DFT results

Pnma Sb2S3(100) on P42/mnm CoF2(100) by r²SCAN+rVV10 with HSE06 band edges => valence band offset Ev(Sb₂S₃) − Ev(CoF₂) 1.00 eV, conduction band offset Ec(Sb₂S₃) − Ec(CoF₂) -2.19 eV
LiYP4O12 (space group C2/c) by r2SCAN => √⟨u²⟩ per Cartesian component for Li at 298 K 0.114 Å, √⟨u²⟩ per Cartesian component for Y at 298 K 0.076 Å, √⟨u²⟩ per Cartesian component for P at 298 K 0.075 Å, √⟨u²⟩ per Cartesian component for O at 298 K 0.100 Å
NaGa(SeO₄)₂ (space group C2/m) by r²SCAN shifted to the HSE06 gap => zero-frequency electronic refractive index 1.72, electronic contribution to the dielectric constant 2.97, refractive index at a wavelength of 589 nm 1.75, long-wavelength refractive-index anisotropy 0.043, 589 nm birefringence 0.044, Abbe number 48
Cs2MnSnS4 (space group Fddd) by r²SCAN+rVV10 => volume per atom 32.1 Å³/atom
Mn₂Ir (space group Cmmm) by r2SCAN => largest site-resolved magnetic moment 3.68 μ_B, magnetic polarization J 0.00 T, absolute value of the spin polarization at EF 0.00 %, energy change from FM to the most stable non-FM ordering -301 meV per magnetic atom
non-crystalline 22SiO₂·18ZrO₂·6ZnO·54TeO₂ by r²SCAN with HSE06's shift (remark: a learned potential made the glass) => calculated Tauc band gap 3.835 eV, refractive index (633 nm) 1.979
YbCO₃ (space group Pmmn) by r2SCAN => n-type DOS effective mass 6.4 mₑ, effective density of states for electrons at room temperature 4e+20 per cm³, E_CB2 − E_CB1 0.00 eV, energy spacing of the two uppermost valence bands 0.00 eV
α-Sb₅O₇I by vdW-DF-cx => E_form -1.25 eV atom⁻¹
Y₂RhSi (space group Amm2) by r2SCAN => N_4d(EF) of Y in states/(eV·Y atom) 0.58, N_4d(EF) of Rh in states/(eV·Rh atom) 0.40, N_3p(EF) of Si in states/(eV·Si atom) 0.47
Ta₄Co₅As₅ (space group I4̄) by r2SCAN => mean Bader charge on tantalum atoms 1.41 e, mean Bader charge on cobalt atoms -0.50 e, mean Bader charge on arsenic atoms -0.63 e
Ba₂RhAuZn₆ (space group Fm3̄m), 197Au Mössbauer spectrum by r2SCAN => nuclear quadrupole splitting of Au 0.00 mm/s
Mg₂TaN₃ (space group C2/m), holes by r²SCAN with spin–orbit coupling => peak τ-scaled power factor σS²/τ at room temperature under the constraint abs(S) ≥ 100 μV K⁻¹ 12 ×10¹⁰ W/(m K² s)
Cu₂MnSnTe₂Se₂ (space group C2) by r²SCAN+rVV10 (remark: without LO-TO splitting) => ω_max(Γ) 228 cm^-1
Na₅Hf₂F₁₃ (space group C2/m), sodium vacancy (V(Na)), Wyckoff 4i, at 0.16 0 0.43 in direct coordinates by r²SCAN with HSE06 band edges (remark: further charges may be stable) => unpaired electron count at charge 0 1, unpaired electron count at charge -1 0.00
CoTeCl (space group C2/m) by r²SCAN with spin–orbit coupling => SOC-corrected r2SCAN band gap 0.94 eV
Sc₄ZnGaAl₂ (space group R3̄m) by r2SCAN => number of electrons in occupied 3d states per Sc atom 2.0, DOS-weighted average of E − EF over occupied Sc 3d states -1.75 eV, number of electrons in occupied 3d states per Zn atom 9.9, DOS-weighted average of E − EF over occupied Zn 3d states -7.34 eV, number of electrons in occupied 4s states per Ga atom 1.2, DOS-weighted average of E − EF over occupied Ga 4s states -6.74 eV